Simulation summary

Formula & Symmetry & Functional & Thermopower of the undoped material at 300 K assuming DOS-proportional scattering [uV/K] & Thermopower of the undoped material at 600 K assuming DOS-proportional scattering [uV/K] & Thermopower of the undoped material at 900 K assuming DOS-proportional scattering [uV/K] \\
\hline
Bi₂S₄Sn₃Te₂ & R3̄m & HSE06 + SOC & -202 & -117 & -87 \\